Computed values

| Compound | Symmetry | Functional | Result |
|---|---|---|---|
| Ba2BiI | R-3m, No. 166 | r²SCAN | unit cell volume (hexagonal axes) 568.3 Å³; number of atoms in the cell 12; volume per atom 47.36 Å³ |
| C3HfNbTa | I4mm, No. 107 | GGA-PBE | cell volume 139.7 Å³; number of atoms in the cell 12 |
| AsB5P2Sb2 | C2, No. 5 | PET-MAD-S 1.6 (machine-learned potential) | conventional cell volume (Z = 2) 286.7 Å³; volume per atom 14.33 Å³ |
| Al2BaGaMg | F222, No. 22 | DFT-LDA | volume of the unit cell 467.2 Å³; number of atoms in the cell 20 |
| InLi2S4Sc | P2221, No. 17 | r²SCAN | cell volume V 365.5 Å³; number of formula units Z 2 |
| CdHgS2 | F-43m, No. 216 | GGA-PBEsol | unit cell volume 1607 Å³; number of atoms in the cell 64 |
| ErHg2 | P6/mmm, No. 191 | r²SCAN | cell volume V (3 atoms) 69.51 Å³ |
| GeNiTa2 | P21/m, No. 11 | r2SCAN+rVV10 | volume of the conventional unit cell 121.2 Å³; number of atoms in the cell 8; volume per atom 15.15 Å³ |
| Y8CN3 | R-3m | r²SCAN | cell volume (hexagonal axes, 36 atoms) 779.0 Å³ |
| Ir4RbSi3 | P4/mmm, No. 123 | r²SCAN | conventional cell volume 155.4 Å³; number of atoms in the cell 8 |
| Cu4Te4Zr | I-42m, No. 121 | r2SCAN+rVV10 | volume of the unit cell 439.2 Å³; number of atoms in the cell 18 |
| BaCaPb | Pnma, No. 62 | r²SCAN | cell volume 467.2 Å³; number of formula units Z 4 |